First-principles data

Q: What does PBEsol give for Ag2AuTlTiSe4 [P-42m]?
A: The unit-cell volume (9 atoms) is 244.2 Å³.

Q: What does r2SCANh give for GaTi₄SbO₁₂ [#18]?
A: The unit-cell volume (Z = 2) is 368.6 Å³ and the volume per atom is 10.24 Å³.